{"formula": "YAsS4", "sg": "P-1", "xc": "r²SCAN+rVV10", "elastic constant (C24) [GPa]": -1.9, "elastic constant (C25) [GPa]": -0.2, "elastic constant (C26) [GPa]": 0.1, "elastic constant (C34) [GPa]": 3.7, "elastic constant (C35) [GPa]": 0.1, "elastic constant (C36) [GPa]": 0.7}
{"formula": "CaYNi", "sg": "Cmcm", "xc": "r2SCAN", "elastic constant (C11) [GPa]": 73.1, "elastic constant (C12) [GPa]": 22.4, "elastic constant (C13) [GPa]": 32.7, "elastic constant (C22) [GPa]": 42.4, "elastic constant (C23) [GPa]": 30.5, "elastic constant (C33) [GPa]": 66.4}